Calculated properties

crystal; symmetry; case; functional; result
β-Si3N4; -; defect pair of substitutional C on the Si site and substitutional C on the Si site; r²SCAN; "transition level above valence band (+1/0) 0.66 eV; transition level above valence band (0/-2) 2.62 eV"
ordered Hf0.25Zr0.75O2; I-42m; -; r2SCAN shifted to the HSE06 gap; "refractive index at 589 nm (across c) 2.22; refractive index at 589 nm (along c) 2.11"
TlLuTe2; R-3m; -; r2SCAN+rVV10; "mean Bader charge (Tl) 0.50 e; mean Bader charge (Lu) 1.80 e; mean Bader charge (Te) -1.15 e"
CsMnC3N3; Fm-3m; -; GGA-PBEsol; theoretical band gap 0.00 eV
C7H4IN; P21/c; -; r2SCAN+rVV10; "theoretical least direct gap 3.23 eV; theoretical band gap with spin-orbit coupling 3.13 eV"
Sc2NiGeSi; C2/m; -; r²SCAN; elastic constant (C46) 9.3 GPa
NaYTeS; R3m; -; r2SCAN+rVV10; electron effective mass 0.54 electron masses
CuBSeS; Cc; -; r²SCAN; "lattice thermal conductivity along a at 300 K by the Boltzmann equation in r2SCAN 8.00 W/(m K); lattice thermal conductivity along b at 300 K by the Boltzmann equation in r2SCAN 7.03 W/(m K); lattice thermal conductivity along c at 300 K by the Boltzmann equation in r2SCAN 8.83 W/(m K); free path beyond which half of the heat is carried at 300 K by the Boltzmann equation in r2SCAN 138.7 nm; mean lattice thermal conductivity with one isotope of each element at 300 K by the Boltzmann equation in r2SCAN 8.13 W/(m K); share of the heat-carrying phonons' scattering that is by four-phonon collisions at 300 K by the Boltzmann equation in r2SCAN 5.5 %"